formula; symmetry; system; functional; magnetic moment [μB per atom]
rock-salt lanthanum monophosphide; -; -; r²SCAN; 0.00
BiCoF8; Cmmm; -; r²SCAN+U; 0.00
NaSr4N2I3; R3m; -; r²SCAN; 0.00
LaCo2B2; I4/mmm; -; r²SCAN; 0.00
La2Th; P-3m1; -; r²SCAN; 0.00
FeThO3F2; C2/c; -; r²SCAN; 0.00
Sr2FeTiO6; P4/mmm; -; r²SCAN+U; 0.40
Mg2Pd2Sn; P-3m1; -; r²SCAN; 0.00
NaGe2N3; Cm; -; r²SCAN; 0.00
Sr3NbRu2O9; Cmmm; -2% biaxial strain in the (001) plane; GGA-PBE; 0.20
V2BS; P63/mmc; -; r²SCAN; 0.00
N4S4F4; P-421c; -; r²SCAN+D4; 0.00